Compound; Space group; Method; Remark; Result
Mn₄VFeAl₂; P4/mmm; DFT (r2SCAN); doubtful; "unit-cell volume 106.0 Å³; number of atoms in the cell 8"
MgSnO3; Pm-3m; PET-MAD-S 1.6 (machine-learned potential); -; unit-cell volume (5 atoms) 63.04 Å³
LaCoAl₄; Pmma; DFT (r2SCAN); -; unit-cell volume (Z = 2) 217.1 Å³
Sc2MgGa2; P4/mbm; DFT (r2SCAN); -; "unit-cell volume (Z = 2) 198.9 Å³; volume per atom 19.89 Å³"
fcc Cu; -; DFT-PBEsol; -; "unit-cell volume (4 atoms) 45.07 Å³; volume per atom 11.27 Å³"
La₂ThGeNb₂O₁₂; C2/c; DFT (r2SCAN); -; "unit-cell volume 978.5 Å³; number of formula units Z 4"
MgSiO₃; Cm; DFT-PBEsol; -; unit-cell volume (20 atoms) 198.1 Å³
InTeS; P2₁/c; DFT (r2SCAN); -; "unit-cell volume 339.4 Å³; number of atoms in the cell 12"
AlIn₂GaAsP₃; Cm; PET-OMat-S+D3(BJ) (machine-learned potential); -; "unit-cell volume 374.2 Å³; number of formula units Z 2"
HfGa; P-6m2; DFT-PBE; -; unit-cell volume (2 atoms) 39.13 Å³
Ga₅P₃As₂; Imm2; DFT-PBEsol; -; "unit-cell volume (20 atoms) 421.7 Å³; volume per atom 21.08 Å³"
SnGeSb₂Se₂Te₃; Cm; SevenNet-0 (machine-learned potential); -; "unit-cell volume 577.7 Å³; number of atoms in the cell 18"
AlIn₃P₃As; Pm; SG4; -; "unit-cell volume 196.1 Å³; number of atoms in the cell 8; volume per atom 24.51 Å³"
CdZnO₂; P6₃/mmc; r2SCANh; -; "unit-cell volume 120.5 Å³; number of formula units Z 2"
LiTcO₄; Cmcm; DFT (r2SCAN); -; "unit-cell volume (Z = 4) 307.8 Å³; volume per atom 12.83 Å³"
cubic RbZnF₃; -; DFT (r2SCAN); -; unit-cell volume (5 atoms) 69.28 Å³
Ca₄HfPtO₈; P2/m; PET-OMAD-S (machine-learned potential); -; "unit-cell volume 176.4 Å³; number of formula units Z 1; volume per atom 12.60 Å³"
D023 ZrAl₃; I4/mmm; optB86b-vdW; -; unit-cell volume (Z = 4) 277.0 Å³
ZrNbSi₂; Pmmm; DFT-PBEsol; -; "unit-cell volume (4 atoms) 65.73 Å³; volume per atom 16.43 Å³"
Cr₂BC; Cmcm; DFT (r2SCAN); -; unit-cell volume (16 atoms) 137.6 Å³
CsRbH₂; P4/mmm; r2SCAN+rVV10; -; "unit-cell volume 97.68 Å³; number of formula units Z 1"
KSbO3; R-3; CHGNet 0.3.0 (machine-learned potential); -; "unit-cell volume (hexagonal axes, 30 atoms) 482.5 Å³; volume per atom 16.08 Å³"
YZn₃Ga; I4mm; DFT (r2SCAN); -; "unit-cell volume 178.0 Å³; number of formula units Z 2; volume per atom 17.80 Å³"
AgO2; P42/mmc; DFT (r2SCAN); -; "unit-cell volume 93.78 Å³; number of formula units Z 2"